First-principles data

Ca2Ni15Al2 (space group R-3m) | r2SCAN | electronic DOS at the Fermi energy: 0.84 per eV per atom
Ta2CTe2 (space group P-3m1) | r2SCAN+rVV10 | electronic DOS at the Fermi energy: 0.17 per eV per atom
Sc5Hf5Si6 (space group Amm2) | r2SCAN | electronic DOS at the Fermi energy: 0.72 per eV per atom
LaRh2AsP (space group P4/nmm) | r2SCAN | electronic DOS at the Fermi energy: 0.48 per eV per atom
Ta3Nb6Pt (space group P21/m) | r2SCAN | electronic DOS at the Fermi energy: 0.86 per eV per atom
V2Rh5Pt5 (space group C2/m) | r2SCAN | electronic DOS at the Fermi energy: 0.88 per eV per atom
ScAu2Zn2Ga (space group P-3m1) | r2SCAN | electronic DOS at the Fermi energy: 0.34 per eV per atom
RhAg4Zn5 (space group P4/mmm) | r2SCAN | electronic DOS at the Fermi energy: 0.23 per eV per atom